{"compound": "Na2CuVO4", "space_group": "Pc", "method": "r2SCAN meta-GGA", "magnetization M [Bohr magnetons per atom]": 0.00}
{"compound": "InSn3Te4", "space_group": "P4/mmm", "method": "r²SCAN+rVV10", "magnetization M [Bohr magnetons per atom]": 0.00}